Simulation summary

[r2SCAN] Nb2NiB2 (Cmmm, No. 65): R(450 nm) = 50 %, R(550 nm) = 53 %, R(633 nm) = 52 %, R(650 nm) = 52 %
[r2SCAN] Ta2VRh (Ama2, No. 40): R(450 nm) = 64 %, R(550 nm) = 69 %, R(633 nm) = 67 %, R(650 nm) = 66 %